r2SCAN with HSE06 band edges predicts that H_i in Ca2Ti3O8 (space group C2/m) (remark: further charges may be stable) has an emission width at 300 K (hole capture at charge 0) of 0.68 eV. r2SCAN with HSE06 band edges gives S_P in Sr3P14 (space group P21/c) (site multiplicity 4, Wyckoff letter e, coordinates 0.43 0.55 0.82) (remark: further charges may be stable) an emission width at 300 K (hole capture at charge 0) of 0.46 eV. HSE06 gives Sn_Sb in AlSb (space group F-43m) (remark: further charges may be stable) an emission width at 300 K (electron capture at charge 0) of 0.26 eV. r2SCAN with HSE06 band edges predicts that Co on Si's site in Si2(CN2)N2 (space group Aea2) (remark: further charges may be stable) has an emission width at 300 K (hole capture at charge -2) of 0.61 eV. r2SCAN with HSE06 band edges gives Sb on Sn's site in Cu2ZnSnSe3S (space group P1) an emission width at 300 K (hole capture at charge 0) of 0.18 eV. r2SCAN with HSE06 band edges gives Ca_i in spurrite Ca5Si2O8(CO3) (remark: further charges may be stable) an emission width at 300 K (hole capture at charge +1) of 1.14 eV. r2SCAN with HSE06 band edges gives Mg vacancy in CaMg(AsO4)F (space group C2/c) an emission width at 300 K (electron capture at charge -1) of 0.82 eV. r2SCAN with HSE06 band edges gives Cr_Sn in Ti3Sn7O20 (space group Cmmm) (4l site at (0, 0.5, 0.1)) an emission width at 300 K (electron capture at charge 0) of 0.61 eV. r2SCAN with HSE06 band edges predicts that Nb_Zr in ZrF4 (space group P21/c) has an emission width at 300 K (hole capture at charge 0) of 0.77 eV. r2SCAN with HSE06 band edges predicts that Al_Hf in Sr2Hf3O8 (space group C2/m) (4h position, fractional coordinates 0, 0.26, 0.5) (remark: further charges may be stable) has an emission width at 300 K (electron capture at charge 0) of 0.77 eV. r2SCAN with HSE06 band edges predicts that v_O in Sr2InNbO6 (space group P21/c) (site multiplicity 4, Wyckoff letter e, coordinates 0.26 0.73 0.46) has an emission width at 300 K (hole capture at charge +1) of 0.65 eV. r2SCAN with HSE06 band edges predicts that C_O in Na3AgO2 (space group Ibam) has an emission width at 300 K (electron capture at charge +1) of 0.59 eV. DD-RSH-CAM predicts that v_F in alpha-AlF3 has an emission width at 300 K (hole capture at charge 0) of 1.11 eV. r2SCAN with HSE06 band edges gives Al on B's site in cristobalite-type BPO4 (space group I-4) an emission width at 300 K (hole capture at charge -2) of 1.03 eV. r2SCAN with HSE06 band edges predicts that N_As in boron subarsenide (B6As) has an emission width at 300 K (hole capture at charge -1) of 0.48 eV. r2SCAN with HSE06 band edges gives C on P's site in Ca5P8 (space group C2/m) (site 4i at 0.45 0 0.34) (remark: further charges may be stable) an emission width at 300 K (electron capture at charge 0) of 0.43 eV. HSE06 gives Nb on Hf's site in Hf3TiO8 (space group P-1) (site 2i at 0.22 0.79 0.77) (remark: further charges may be stable) an emission width at 300 K (hole capture at charge 0) of 0.63 eV. HSE06 predicts that W_In in bixbyite In2O3 (24d site (0.28, 0, 0.25)) has an emission width at 300 K (hole capture at charge +2) of 0.67 eV. r2SCAN with HSE06 band edges predicts that N on O's site in Sc11Nb3O24 (space group P1) (site 1a at 0.44 0.84 0.76) has an emission width at 300 K (electron capture at charge 0) of 0.73 eV. r2SCAN+rVV10 with HSE06 band edges gives F_Se in Mg2TeSe (space group I-42d) an emission width at 300 K (hole capture at charge 0) of 0.61 eV. r2SCAN with HSE06 band edges gives W_Sb in 6H-perovskite Ba3MgSb2O9 an emission width at 300 K (hole capture at charge 0) of 0.72 eV. r2SCAN with HSE06 band edges gives Si_Zn in stannite Cu2ZnSiS4 an emission width at 300 K (electron capture at charge +1) of 0.44 eV. HSE06 predicts that C_i in 4H-SiC has an emission width at 300 K (electron capture at charge +1) of 0.56 eV. r2SCAN+rVV10 with HSE06 band edges gives Cr_Sb in rhombohedral SbI3 (space group R-3) an emission width at 300 K (hole capture at charge -1) of 0.41 eV.